Q: What does DFT (r2SCAN) give for Ag3ZnIn8 (Pm-3m)?
A: The formation energy relative to the convex hull is 2 meV/atom, the cohesive energy is 2.49 eV atom⁻¹, the electronic DOS g(EF) is 0.34 per eV per atom, the bare Sommerfeld coefficient is 9.7 mJ/(mol K²) and the theoretical density is 7.55 g/cm^3.

Q: What does r2SCAN+rVV10 give for chalcopyrite CdSnAs2 (I-42d, no. 122)?
A: The formation energy relative to the convex hull is 0.0 meV/atom, the cohesive energy is 2.91 eV atom⁻¹, the electronic DOS g(EF) is 0.001 per eV per atom, the bare Sommerfeld coefficient is 0.012 mJ/(mol K²), the theoretical density is 5.65 g/cm^3 and the formation energy with SOC is -0.180 eV atom⁻¹.
In the lab, CdSnAs2 (I-42d) shows a density of 5.72 g/cm³ (chalcopyrite) and a formation enthalpy of -60.7 kJ/mol.

Task: estimate the DFT (r2SCAN) result for HfZrZn4 (Immm).
Answer: formation energy relative to the convex hull 15 meV/atom, cohesive energy 3.31 eV atom⁻¹, electronic DOS g(EF) 0.57 per eV per atom, bare Sommerfeld coefficient 8.10 mJ/(mol K²), theoretical density 8.78 g/cm^3 and formation energy with SOC -0.316 eV atom⁻¹

Q: What does DFT (r2SCAN) give for Ba2Pt5Ga4 (Fmmm, no. 69)?
A: The formation energy relative to the convex hull is 25 meV/atom, the cohesive energy is 4.87 eV atom⁻¹, the electronic DOS g(EF) is 0.32 per eV per atom, the bare Sommerfeld coefficient is 8.2 mJ/(mol K²), the theoretical density is 11.19 g/cm^3 and the formation energy with SOC is -0.850 eV atom⁻¹.

Task: estimate the DFT (r2SCAN) result for Mn3FeCo4 (P4/mmm).
Answer: formation energy relative to the convex hull 48 meV/atom, cohesive energy 4.31 eV atom⁻¹, electronic DOS g(EF) 0.64 per eV per atom, bare Sommerfeld coefficient 12.00 mJ/(mol K²) and theoretical density 8.25 g/cm^3

Q: What does DFT (r2SCAN) give for La2MnScSe5 (Cmc21)?
A: The formation energy relative to the convex hull is 51 meV/atom, the cohesive energy is 5.00 eV atom⁻¹, the electronic DOS g(EF) is 0.48 per eV per atom, the bare Sommerfeld coefficient is 10.08 mJ/(mol K²) and the theoretical density is 5.76 g/cm^3.

Q: What does DFT (r2SCAN) give for ScRuAl2 (P21/m, no. 11)?
A: The formation energy relative to the convex hull is 95 meV/atom, the cohesive energy is 5.00 eV atom⁻¹, the electronic DOS g(EF) is 0.43 per eV per atom, the bare Sommerfeld coefficient is 4.00 mJ/(mol K²) and the theoretical density is 4.97 g/cm^3.

Q: What does DFT (r2SCAN) give for La2ScP3 (P-3m1, no. 164)?
A: The formation energy relative to the convex hull is 64 meV/atom, the cohesive energy is 5.39 eV atom⁻¹, the electronic DOS g(EF) is 0.06 per eV per atom, the bare Sommerfeld coefficient is 0.90 mJ/(mol K²) and the theoretical density is 4.65 g/cm^3.

Q: What does DFT (r2SCAN) give for Li2USeS2 (C2/m, no. 12)?
A: The formation energy relative to the convex hull is 0.0 meV/atom, the cohesive energy is 4.48 eV atom⁻¹, the electronic DOS g(EF) is 0.11 per eV per atom, the bare Sommerfeld coefficient is 1.56 mJ/(mol K²), the theoretical density is 5.17 g/cm^3 and the formation energy with SOC is -1.642 eV atom⁻¹.

Task: estimate the DFT (r2SCAN) result for Na21Ba14CaN6 (C2/m, no. 12).
Answer: formation energy relative to the convex hull 1 meV/atom, cohesive energy 2.25 eV atom⁻¹, electronic DOS g(EF) 0.45 per eV per atom, bare Sommerfeld coefficient 44.5 mJ/(mol K²) and theoretical density 2.46 g/cm^3

Task: estimate the DFT (r2SCAN) result for ordered Sr0.5Ca1.5Zn (P4mm, no. 99).
Answer: formation energy relative to the convex hull 19 meV/atom, cohesive energy 1.98 eV atom⁻¹, electronic DOS g(EF) 0.77 per eV per atom, bare Sommerfeld coefficient 5.40 mJ/(mol K²) and theoretical density 2.94 g/cm^3

Task: estimate the DFT (r2SCAN) result for La2Pd3PtP4 (P-4m2, no. 115).
Answer: formation energy relative to the convex hull 101 meV/atom, cohesive energy 5.01 eV atom⁻¹, electronic DOS g(EF) 0.30 per eV per atom, bare Sommerfeld coefficient 7.0 mJ/(mol K²), theoretical density 8.44 g/cm^3 and formation energy with SOC -1.064 eV atom⁻¹

Q: What does DFT (r2SCAN) give for Cs4KCd3F12 (Im-3m, no. 229)?
A: The formation energy relative to the convex hull is 0.0 meV/atom, the cohesive energy is 3.52 eV atom⁻¹, the electronic DOS g(EF) is 0.31 per eV per atom, the bare Sommerfeld coefficient is 14.4 mJ/(mol K²) and the theoretical density is 4.99 g/cm^3.

Task: estimate the DFT (r2SCAN) result for CeRhGe (Pnma, no. 62).
Answer: formation energy relative to the convex hull 22 meV/atom, cohesive energy 5.39 eV atom⁻¹, electronic DOS g(EF) 1.29 per eV per atom, bare Sommerfeld coefficient 9.12 mJ/(mol K²) and theoretical density 8.84 g/cm^3

Q: What does DFT (r2SCAN) give for CeDyHo2N4 (P2/m, no. 10)?
A: The formation energy relative to the convex hull is 17 meV/atom, the electronic DOS g(EF) is 0.42 per eV per atom, the bare Sommerfeld coefficient is 8.00 mJ/(mol K²), the theoretical density is 9.64 g/cm^3 and the net moment μ_net not counting the 4f electrons of Dy and Ho is 0.00 μB per formula unit.

Q: What does DFT (r2SCAN) give for TmOs2Si2 (I4/mmm, no. 139) (remark: 4f levels left out)?
A: The formation energy relative to the convex hull is 0.0 meV/atom, the electronic DOS g(EF) is 0.53 per eV per atom, the bare Sommerfeld coefficient is 6.20 mJ/(mol K²), the theoretical density is 12.29 g/cm^3 and the formation energy with SOC is -0.782 eV atom⁻¹.

Q: What does DFT (r2SCAN) give for Hf2Ga2Al3 (C2/m, no. 12)?
A: The formation energy relative to the convex hull is 42 meV/atom, the cohesive energy is 4.61 eV atom⁻¹, the electronic DOS g(EF) is 0.26 per eV per atom, the bare Sommerfeld coefficient is 4.27 mJ/(mol K²), the theoretical density is 8.02 g/cm^3 and the formation energy with SOC is -0.436 eV atom⁻¹.

Q: What does DFT (r2SCAN) give for La3Rh (Pnma, no. 62)?
A: The formation energy relative to the convex hull is 2 meV/atom, the cohesive energy is 4.78 eV atom⁻¹, the electronic DOS g(EF) is 1.00 per eV per atom, the bare Sommerfeld coefficient is 9.40 mJ/(mol K²) and the theoretical density is 6.81 g/cm^3.

Q: What does DFT (r2SCAN) give for TiNb2Al (P4/mmm, no. 123)?
A: The formation energy relative to the convex hull is 41 meV/atom, the cohesive energy is 5.53 eV atom⁻¹, the electronic DOS g(EF) is 1.05 per eV per atom, the bare Sommerfeld coefficient is 9.92 mJ/(mol K²) and the theoretical density is 6.32 g/cm^3.

Task: estimate the DFT (r2SCAN) result for MgHf5Ir6 (Immm, no. 71).
Answer: formation energy relative to the convex hull 58 meV/atom, cohesive energy 7.30 eV atom⁻¹, electronic DOS g(EF) 0.49 per eV per atom, bare Sommerfeld coefficient 13.9 mJ/(mol K²), theoretical density 16.88 g/cm^3 and formation energy with SOC -0.945 eV atom⁻¹

Q: What does DFT (r2SCAN) give for SrNiPdIn5 (Imm2, no. 44)?
A: The formation energy relative to the convex hull is 33 meV/atom, the cohesive energy is 3.26 eV atom⁻¹, the electronic DOS g(EF) is 0.29 per eV per atom, the bare Sommerfeld coefficient is 5.52 mJ/(mol K²) and the theoretical density is 7.50 g/cm^3.

Task: estimate the DFT (r2SCAN) result for La3PtCu (C2/m, no. 12).
Answer: formation energy relative to the convex hull 70 meV/atom, cohesive energy 4.83 eV atom⁻¹, electronic DOS g(EF) 0.86 per eV per atom, bare Sommerfeld coefficient 10.20 mJ/(mol K²), theoretical density 7.84 g/cm^3 and formation energy with SOC -0.543 eV atom⁻¹

Q: What does DFT (r2SCAN) give for BaPa2F11 (Ibam, no. 72)?
A: The formation energy relative to the convex hull is 24 meV/atom, the cohesive energy is 5.88 eV atom⁻¹, the electronic DOS g(EF) is 0.56 per eV per atom, the bare Sommerfeld coefficient is 18.5 mJ/(mol K²), the theoretical density is 4.75 g/cm^3 and the formation energy with SOC is -4.150 eV atom⁻¹.

Task: estimate the DFT (r2SCAN) result for YRhBi (P-62m).
Answer: formation energy relative to the convex hull 26 meV/atom, cohesive energy 4.77 eV atom⁻¹, electronic DOS g(EF) 0.51 per eV per atom, bare Sommerfeld coefficient 3.60 mJ/(mol K²), theoretical density 9.97 g/cm^3 and formation energy with SOC -0.788 eV atom⁻¹